First-principles data

BaSrAu2Sn intermetallic (space group C2) was studied in LDA (remark: doubtful: it includes the strain energy of another functional's geometry), where its mixing energy relative to Ba2Au2Sn and Sr2Au2Sn in the Immm structure equals 9.670 meV atom⁻¹.